Calculated properties

| compound | symmetry | method | result |
|---|---|---|---|
| LaSbTe | No. 139 | r2SCAN+rVV10 | cell volume V 372.8 Å³; number of formula units Z 4 |
| B2Si3GeP2 | No. 5 | GGA-PBEsol | cell volume V 247.5 Å³; number of formula units Z 2 |
| Ru2Ir | P-6m2 | HSE | cell volume V (Z = 2) 80.73 Å³; volume per atom 13.45 Å³ |
| Sc2LiGa3 | No. 156 | HISS | cell volume V 106.6 Å³; number of formula units Z 1; volume per atom 17.77 Å³ |
| CdZn3O4 | P3m1 | PBE+D3 | cell volume V 105.9 Å³; number of formula units Z 1; volume per atom 13.24 Å³ |
| YSbCu2Te4 | No. 10 | MACE-MPA-0+D3(BJ) (machine-learned potential) | cell volume V 215.3 Å³; number of formula units Z 1 |
| Fe3Co | No. 221 | EAM (force field) | cell volume V (4 atoms) 46.44 Å³ |
| L11 PdPt | No. 166 | DFT-LDA | cell volume V (hexagonal axes, Z = 3) 86.92 Å³; volume per atom 14.49 Å³ |